formula  space group  theory  static dielectric constant
Li$_2$MgSn$_2$Te$_4$  R$\bar{3}$m  r2SCAN+rVV10  60.1